First-principles data

| Crystal | Symmetry | Theory | Remark | Result |
|---|---|---|---|---|
| In₂SbP | I4̄2d | r2SCAN+rVV10 and r2SCAN | signs depend on the cell's orientation | piezoelectric modulus d14 1.8 pC/N; piezoelectric modulus d36 2.6 pC/N |
| Ag5NO4Se | P4/nmm | MACE-MPA-0 (machine-learned potential) | - | Voigt–Reuss–Hill shear modulus 15.64 GPa; isotropic Young's modulus in the Voigt–Reuss–Hill (VRH) scheme 42.66 GPa; elastic modulus C11 70.18 GPa; elastic modulus C12 44.64 GPa; elastic modulus C13 44.57 GPa; elastic modulus C33 62.04 GPa |